compound, symmetry, method, remark, result
miassite (Rh₁₇S₁₅), -, DFT (r2SCAN), -, cell volume per atom 15 Å3/atom
I4/mmm ZrH2(101) on P4mm PbTiO3(100), -, r2SCAN+rVV10, this method failed a lab check: work of separation, work of separation (WoS) 1.87 J m⁻²
SrTl₂Po₂, "R3̄m, no. 166", r2SCAN+rVV10, -, ab-plane hole mass 0.28 m₀; effective mass of holes in the c direction 0.59 m₀
Ag₂ZrTe₃, "C2/m, no. 12", hybrid DFT (HSE06), -, theoretical smallest valence-to-conduction band separation at the same k-point 1.15 eV; theoretical Eg^SOC 0.85 eV